Computed values

With DFT-LDA, we obtain for tetragonal Nb₂PtCu [I4/mmm] a cell volume of 119.7 Å³, a number of atoms in the cell of 8 and a volume per atom of 14.96 Å³.
Calculations on tetragonal Ca₄SnAs [I4mm] with DFT (PBEsol) yield a conventional cell volume (12 atoms) of 345.0 Å³.
Calculations on tetragonal PdPtCuGa [P4/nmm] with DFT (PBEsol) yield a unit cell volume (8 atoms) of 109.3 Å³.
Calculations on orthorhombic YAlS₃ [Pnma] with DFT (r2SCAN) yield a volume of the conventional unit cell of 384.2 Å³ and a number of atoms in the cell of 20.
Calculations on tetragonal BaSrTi₂O₆ [I4mm] with MACE-MPA-0 (machine-learned potential) yield a cell volume of 257.5 Å³ and a number of atoms in the cell of 20.
Calculations on tetragonal Ni₆SiTe₂ [I4mm] with DFT (r2SCAN) yield a volume of the unit cell (Z = 2) of 253.8 Å³ and a volume per atom of 14.10 Å³.
Calculations on cubic Eu₃Fe₅O₁₂ [Ia3̄d] with HSE06+D3 yield a cell volume (Z = 8) of 1907 Å³.
Calculations on Cd2I3Cl [R-3m] with PBE+D3(BJ) yield a volume of the unit cell (hexagonal axes) of 1207 Å³ and a number of formula units Z of 6.
Calculations on monoclinic CsSbSe₂ [P2/c] with PET-MAD-S 1.6 (machine-learned potential) yield a unit cell volume (16 atoms) of 639.5 Å³.
With DFT (r2SCAN), we obtain for Ge2V3S6 [R-3] a unit cell volume (hexagonal axes, Z = 3) of 618.1 Å³ and a volume per atom of 18.73 Å³.
With DFT (PBEsol), we obtain for cubic Ba₂TiSnO₆ [Fm3̄m] a unit cell volume (40 atoms) of 534.8 Å³ and a volume per atom of 13.37 Å³.
With DFT (r2SCAN), we obtain for CuHg [P213] a conventional cell volume (Z = 4) of 134.0 Å³.
With r2SCAN+rVV10, we obtain for orthorhombic BaSn₅Te₇ [Cmcm] a conventional cell volume of 1727 Å³ and a number of atoms in the cell of 52.
Calculations on Sc2TiCu3 [Cmmm] with HSE03 (remark: doubtful) yield a unit-cell volume (Z = 2) of 199.7 Å³ and a volume per atom of 16.64 Å³.
With SevenNet-l3i5 (machine-learned potential), we obtain for tetragonal BaSnTi₂O₆ [P4/mmm] a volume of the unit cell (Z = 1) of 127.8 Å³.
With DFT (PBEsol), we obtain for rhombohedral InGa₂Al₂N₅ [R3m] a unit cell volume (hexagonal axes) of 353.7 Å³ and a number of atoms in the cell of 30.
Calculations on hexagonal Cs₂W₃O₉(TeO₃) [P6₃] with revPBE yield a unit cell volume (Z = 2) of 649.8 Å³ and a volume per atom of 18.05 Å³.
Calculations on Mg8Hg3BeS12 [P1] with r2SCANh yield a volume of the unit cell (24 atoms) of 539.8 Å³ and a volume per atom of 22.49 Å³.
With DFT (PBE), we obtain for rhombohedral MgCoO₂ [R3m] (remark: not the ground state) a unit-cell volume (hexagonal axes) of 285.0 Å³ and a number of atoms in the cell of 24.
Calculations on trigonal Sn₃S₄Se₂ [P3m1] with r2SCAN+rVV10 yield a conventional cell volume of 217.4 Å³ and a number of atoms in the cell of 9.
Calculations on In2AsBi [I-42d] with MS0 yield a volume of the unit cell (Z = 4) of 526.7 Å³.
With DFT (r2SCAN), we obtain for tetragonal Rb₃MgH₅ [I4/mcm] a unit-cell volume (Z = 4) of 764.6 Å³.
Calculations on L10 NiPd [P4/mmm] with MEAM (force field) yield a volume of the unit cell (2 atoms) of 26.24 Å³.
Calculations on NbCu3Po4 [P-43m] with DFT (r2SCAN) yield a unit cell volume of 226.7 Å³ and a number of atoms in the cell of 8.